SrIr<sub>2</sub>O<sub>5</sub> (#136) was studied in r²SCAN (remark: the magnetic order is undecided), where its net magnetic moment equals 0.20 μB/atom. Substitutional As on the Si site (AsSi) in Si<sub>5</sub>O(PO<sub>4</sub>)<sub>6</sub> (#148) (Wyckoff position 6c at (0, 0, 0.18), growth conditions giving the defect its lowest formation energy) was studied in r2SCAN with HSE06 band edges, where its formation energy with Fermi level in mid gap equals 1.34 eV. Rh2O3 (R-3c) (at 600 K) was studied in r²SCAN, where its median free path (heat carriers) equals 64 nm, its median speed (heat carriers) equals 3.7 km/s and its median lifetime (heat carriers) equals 14 ps. orthorhombic BiF<sub>3</sub> was studied in an optimally tuned hybrid (PBE-based, with a spin-orbit correction), where its calculated excess of the least direct gap over the band gap, by the optimally tuned hybrid equals 0.02 eV. Within r2SCAN+rVV10, BaSn<sub>2</sub>As<sub>2</sub> (#166) is found to have a states at the Fermi level of 0.009 per eV per atom. CsLiPuO<sub>3</sub> (#11) was studied in r²SCAN, where its calculated band gap equals 0.83 eV. Within r²SCAN, Fe<sub>5</sub>Ni<sub>4</sub> (#139) is found to have a mean on site force constant (Fe) of 163 N/m and a mean on site force constant (Ni) of 140 N/m. Within HSE06+D3(BJ), HfTiSe2Te2 (P2/m) is found to have a lowest optical phonon at the zone centre (negative if imaginary) of -181.2 cm⁻¹. Substitutional C on the N site (CN) in Ca<sub>2</sub>ZnN<sub>2</sub> (#139) (Δμ at the growth limit of lowest defect ΔH<sub>f</sub>) was studied in r2SCAN with HSE06 band edges, where its formation energy with Fermi level at valence band top (charge +1) equals 2.19 eV, its formation energy with Fermi level at valence band top (charge 0) equals 2.70 eV and its formation energy with Fermi level at valence band top (charge -1) equals 3.71 eV. Within r²SCAN, Li<sub>2</sub>Cu<sub>5</sub>Be<sub>6</sub> (#166) is found to have a volume of 10.1 Å³/atom. Within r²SCAN, Ti<sub>3</sub>Co<sub>2</sub>Au (#123) is found to have an absorption of a small sphere in water (400 to 700 nm) of 12 μm²/μm³ and an absorption of a small sphere in water (700 to 1350 nm) of 6.3 μm²/μm³. Within r2SCAN+rVV10 shifted to the HSE06 gap, C<sub>10</sub>H<sub>18</sub>O<sub>10</sub>Sr (#2) is found to have a refractive index at 589 nm (at 34° from c) of 1.53, a refractive index at 589 nm (at 12° from b) of 1.57 and a refractive index at 589 nm (nearly perpendicular to the bc plane) of 1.61. Within GGA-PBEsol, La<sub>2</sub>Sc<sub>4</sub>Ge<sub>3</sub>O<sub>2</sub> (#139) is found to have an elastic constant C33 of 144.3 GPa, an elastic constant C44 of 41.95 GPa, a Poisson's ratio (Hill average) of 0.243, a longitudinal speed of sound in a polycrystal of 5.401 km/s, a transverse speed of sound in a polycrystal of 3.148 km/s and an elastic Debye temperature of 385.7 K. Within r²SCAN, Ba<sub>2</sub>Co<sub>2</sub>Rh<sub>2</sub>As<sub>3</sub>P (#5) (at 4.5 GPa) is found to have a density of states within about 0.2 eV of the Fermi level of 0.677 states/eV per atom. In substituting for Ga in ZnGaAsS (R3m) (1 in 13) was studied in r2SCAN+D3(BJ)-ATM+SOC (remark: doubtful: it includes the strain energy of another functional's geometry), where its substitution energy equals 0.47 eV. La<sub>3</sub>MgGaSe<sub>7</sub> (#173) was studied in r2SCAN+rVV10, where its mean Bader charge (La) equals 1.87 e, its mean Bader charge (Mg) equals 1.67 e, its mean Bader charge (Ga) equals 1.08 e and its mean Bader charge (Se) equals -1.19 e.